Calculated properties

NaTiSe2 in C2/c was studied in r2SCAN meta-GGA, where its mean distance from the Na site to its 8 nearest neighbours equals 3.160 Å.